With PBEsol, we obtain for tetragonal Ru3CoSc4C8 [I-42m] a V/N of 11.0 Å³/atom.

Calculations on orthorhombic Ga4Ag4Ba3 [Immm] with r2SCAN yield a spectral reflectance R(λ) at 450 nm of 58 %, a spectral reflectance R(λ) at 550 nm of 69 %, a spectral reflectance R(λ) at 633 nm of 71 % and a spectral reflectance R(λ) at 650 nm of 71 %.